According to DFT (r2SCAN), Ce2SnZn5 (space group Cmcm) has an average net Bader charge per Ce atom of 1.41 e, an average net Bader charge per Zn atom of -0.35 e and an average net Bader charge per Sn atom of -1.10 e.
At the r²SCAN with HSE06 band edges level, the Ba vacancy (V_Ba) in Ba2O3Sr (space group Immm) shows a 0–0 transition energy for electron capture starting from charge state -1 of 2.85 eV, a dFC (electron capture, initial charge state -1) of 0.85 eV, a mean energy of the phonons coupled to electron capture by a center of charge -1 of 33 meV, a S (Huang–Rhys, lower bound) for e⁻ capture at q = -1 of 25.9, a classical barrier for nonradiative electron capture in the -1 charge state of 1.16 eV and a photoluminescence peak energy for radiative recombination of a conduction-band electron with the defect in charge state -1 of 1.99 eV.
According to DFT (r2SCAN), Ga4Ir5Y2 (space group Fmmm) has a Ga 4p electron count per atom (filled states) of 2.2 and an occupied Ga 4p band center relative to the Fermi level of -3.64 eV.
At the r²SCAN+U level, a (0001)-oriented surface of MnNiO8Se2 (space group P-3m1) (outermost layer O, subsurface half a layer of Mn and Se) shows a surface energy σ of 0.45 J m-2.
At the DFT (r2SCAN) level, NiRhScZn (space group F-43m) shows an elastic constant C11 of 161 GPa, an elastic constant C12 of 149 GPa and an elastic constant C44 of 74.4 GPa.
According to DFT (r2SCAN), BaGe2LaZn2 (space group P-3m1) has a bulk resistivity times mean free path along the axis where the product is largest of 120 ×10⁻¹⁶ Ω m².
According to r²SCAN+rVV10, a hexagonal NbSe2(0001)/loellingite FeAs2(010) junction, lattice match 2 has a d_min (film–substrate) of 2.82 Å and a potential step due to the interface dipole of 0.709 eV.
According to HSE06+SOC, holes in MgAl2O4 (space group Cmcm) has a S at carrier concentration 1e+18 cm⁻³ and T = 300 K of 676 uV/K, a S at carrier concentration 1e+19 cm⁻³ and T = 300 K of 479 uV/K, a S at carrier concentration 1e+20 cm⁻³ and T = 300 K of 288 uV/K and a S at carrier concentration 1e+21 cm⁻³ and T = 300 K of 130 uV/K.
At the r²SCAN with HSE06 band edges level, a N substitutional on O (N_O) in BaF4GeO (space group Pbcm) (in the growth regime where the defect forms most readily) shows a defect formation energy at the valence band maximum (q = +1) of 2.34 eV, a defect formation energy at the valence band maximum (q = 0) of 3.03 eV and a defect formation energy at the valence band maximum (q = -1) of 6.14 eV.
At the r²SCAN+SOC level, electrons in the conduction band of Br2HLa (space group P63/mmc) (remark: The electrons are so heavy that they may hop rather than move in bands, which the calculation assumes) shows a S at carrier concentration 1e+18 cm⁻³ and T = 600 K of -869 uV/K, a S at carrier concentration 1e+19 cm⁻³ and T = 600 K of -670 uV/K, a S at carrier concentration 1e+20 cm⁻³ and T = 600 K of -472 uV/K and a S at carrier concentration 1e+21 cm⁻³ and T = 600 K of -276 uV/K.
According to DFT (r2SCAN), Co3InB (space group Pm-3m) has a maximum spin moment within an atomic sphere of 1.18 μB.
According to DFT (r2SCAN), AlGe4Ni2Y4 (space group C2/m) has a shear modulus μ of 63.4 GPa, a Young's modulus of 156 GPa, a Poisson's ratio σ of 0.23, a density of 6.18 g/cc, a bulk modulus B of 97.5 GPa and an elastic anisotropy (universal index) of 0.42.
At the DFT (r2SCAN) level, NiP2Zr2 (space group P63/mmc) shows a ρa(300 K) of 29 μΩ cm and a c-axis resistivity at 300 K of 36 μΩ cm.
According to DFT (r2SCAN), petedunnite (CaO6Si2Zn) (space group C2/c) has a calcium electric field gradient (Vzz) of 4.10 ×10²¹ V/m², a (Vxx − Vyy)/Vzz at the Ca site of 0.79, a Ca quadrupolar coupling magnitude of 4.05 MHz, a highest Ca NQR frequency of 0.809 MHz, a zinc electric field gradient (Vzz) of -1.31 ×10²¹ V/m² and a (Vxx − Vyy)/Vzz at the Zn site of 0.78.
According to DFT (r2SCAN), Sr3Tm2Si5 (space group P21/m) has a ΔHf of -0.60 eV/atom.
At the PBEsol+D3(BJ) level, AgAl3As2Te2 (space group P-4m2) (biaxial ε∥ = -1.6%, (100) plane) shows an atomic volume of 25.0 Å³/atom.